Calculated properties

| Crystal | Symmetry | Theory | Result |
|---|---|---|---|
| La2ScAl | P4mm | r2SCAN | energy above hull 89 meV/atom; cohesive energy 4.05 eV/atom; states at Fermi level 0.83 per eV per atom; unenhanced Sommerfeld coefficient 7.84 mJ/(mol K²); density 5.05 g/cm³ |
| rhombohedral Co$_{3}$Ni$_{3}$Sn$_{2}$ | R3m | PBEsol+DMFT | electronic heat capacity coefficient γ 26.856 mJ/(mol K²) |